Simulation summary

compound  space group  case  theory  remark  γ$_{surf}$ [J/m2]
RuIr$_{3}$O$_{8}$  Immm, orthorhombic  (013) facet  DFT (r2SCAN)  -  2.04
β-Fe2O(PO4)  I41/amd  (110) surface, ending in half a plane of Fe2O4 over OP, Fe2O4 and OP, pattern: 1 of 2 that end so  DFT (r2SCAN)  -  1.28
Y$_{2}$ZnAs$_{4}$  P-4m2, tetragonal  (111) facet  DFT (PBEsol)  -  0.87
Na$_{8}$Li(CN$_{2}$)$_{3}$(N$_{3}$)$_{3}$  Pm-3m, cubic  (211) facet  DFT (r2SCAN)  -  0.90
Ca$_{2}$La$_{2}$MgTi$_{3}$O$_{12}$  P1, triclinic  (010) facet  DFT (r2SCAN)  -  1.28
Ga$_{3}$P$_{6}$N$_{13}$  R3m, rhombohedral  (12-32) facet  DFT (r2SCAN)  may be polar  2.05
Bi3SbS6  Cmc21  (100) surface, 10.9 Å film  hybrid DFT (HSE06)  doubtful: the cells may differ in a second way, such as a distortion that only some of them made, so their differences needn't come from the stated change  0.00
Cs$_{3}$TaNb$_{2}$O$_{6}$F$_{6}$  Pc, monoclinic  (100) facet  DFT (r2SCAN)  -  0.53
AsCl5  P4/nmm  (110) surface  r2SCAN+rVV10  perhaps lowered by a distortion  0.15
BiOS  Cmce, orthorhombic  (110) facet  r2SCAN+rVV10  -  0.51
alpha-Fe$_{6}$Ga$_{5}$  -  (11-1) facet  DFT (r2SCAN)  -  1.71
Mg13In3  P-6m2  (10-11) surface  DFT (r2SCAN)  -  0.65
Mn$_{4}$CoAu  P4$_{2}$/mmc, tetragonal  (001) facet  DFT (r2SCAN)  -  1.45
KCrV$_{2}$O$_{7}$  P2/c, monoclinic  (210) facet, O-terminated, with O and O beneath  r2SCAN+U  -  0.73
MgZn2-type LuRe$_{2}$  -  (10-10) facet, 4.6 Å thick layer  DFT (r2SCAN)  -  2.59
TlPrMo$_{2}$O$_{8}$  P4/nnc, tetragonal  (112) facet, O-terminated, with O beneath  DFT (r2SCAN)  -  0.44
LaPdPtGa2  P4/nmm  (201) surface  DFT (r2SCAN)  -  1.25
NbGaGe  Fdd2, orthorhombic  (100) facet  DFT (r2SCAN)  -  1.83
Li$_{6}$Hg$_{3}$Al$_{4}$SiS$_{14}$  P3, trigonal  (11-20) facet  DFT (r2SCAN)  -  0.38
IrGe$_{4}$  P3$_{1}$21, trigonal  (10-10) facet, Ge-terminated, with Ge beneath  DFT (r2SCAN)  -  1.11
Y4Pt4O13  Imm2  (112) surface  DFT (r2SCAN)  may be polar  1.69
SrCuO2  Cmcm  (100) surface, 8.9 Å film  hybrid DFT (HSE06)  doubtful: it includes the strain energy of another functional's geometry  1.00
GdCoAl$_{4}$  Cmcm, orthorhombic  (021) facet  DFT (r2SCAN)  -  1.59
TaW$_{2}$Mo$_{2}$  R-3m, rhombohedral  (0001) facet, 13.7 Å thick layer  HSE03  doubtful: it includes the strain energy of another functional's geometry  3.37